DFT results

According to r²SCAN+rVV10, Sb(0001)/Li-ended γ-LiAlO2-structured LiAlO2(101) (remark: this method failed a lab check: a work of adhesion's change between two substrates) has a work of separation of 0.230 J/m², a work of adhesion (at most twice the metal's surface energy) of 0.233 J/m² and a contact angle of 103 degrees.

According to r²SCAN+rVV10, cubic PtAl(100)/t-HfO2(001) (remark: this method failed a lab check: work of separation) has a work of separation of 1.83 J/m².

According to r²SCAN+rVV10, tetragonal TaMoN(001)/B3 AlSb(100) (remark: this method failed a lab check: work of separation) has a work of separation of 1.41 J/m².

At the r²SCAN+rVV10 level, Cmcm InPO4(011) on Fm-3m PbTe(100) shows a work of separation of 0.46 J/m², a shortest distance across of 2.45 Å and an interface dipole of 1.00 eV.

According to r²SCAN+rVV10, hexagonal Sr(0001)/monoclinic Ba2TiO4(001) (remark: this method failed a lab check: work of separation) has a work of separation of 0.706 J/m².

At the r²SCAN+rVV10 level, fcc Cu(111)/face-centered cubic Al(111), fit 2 shows a work of separation of 2.95 J/m², a shortest distance across of 2.37 Å and a contact potential of 0.879 eV.

According to r²SCAN+rVV10, 3C-Ag(100)/hexagonal SrAs(10-10) (remark: this method failed a lab check: work of separation) has a work of separation of 1.32 J/m².

At the r²SCAN+rVV10 level, cubic ZnSe(111)A/rhombohedral RbSmO2(10-14) shows a work of separation of 0.852 J/m², a shortest distance across of 2.01 Å and an interface dipole of 2.88 eV.

At the r²SCAN+rVV10 level, Cu3Au-type VIr3(111)/cubic ZrRh3(111) shows a work of separation of 5.79 J/m², a shortest distance across of 2.61 Å and a contact potential of 0.849 eV.

At the r²SCAN+rVV10 level, Pmmn TaNi3(001) on Fm-3m ZrN(100) shows a work of separation of 2.94 J/m², a shortest distance across of 2.01 Å and a contact potential of 2.73 eV.

At the r²SCAN+rVV10 level, B1 ThSe(100)/cubic TaN(100) shows a work of separation of 1.30 J/m², a shortest distance across of 2.58 Å and a contact potential of -0.416 eV.

According to r²SCAN+rVV10, Fm-3m Ag(111) on Pca21 HfO2(210) (remark: this method failed a lab check: work of separation) has a work of separation of 0.891 J/m².

According to r²SCAN+rVV10, Ta(110) on ZrO2(110) (polar orthorhombic hafnia structure) (remark: this method failed a lab check: a work of adhesion's change between two substrates) has a work of separation of 2.37 J/m², a work of adhesion (at most twice the metal's surface energy) of 2.37 J/m² and a contact angle of 99.8 degrees.

At the r²SCAN+rVV10 level, hexagonal NbSi2(10-11)/orthorhombic Ni2Si(001) shows a work of separation of 3.62 J/m², a shortest distance across of 2.20 Å and a contact potential of -0.0355 eV.

According to r²SCAN+rVV10, rutile-type IrO2(100)/fcc Cu(111), fit 2 has a work of separation of 2.54 J/m², a shortest distance across of 1.93 Å and a contact potential of 1.19 eV.

At the r²SCAN+rVV10 level, P63/mmc Cr2AlC(10-10) on Fm-3m TiN(100) shows a work of separation of 1.25 J/m², a shortest distance across of 1.93 Å and a contact potential of 1.62 eV.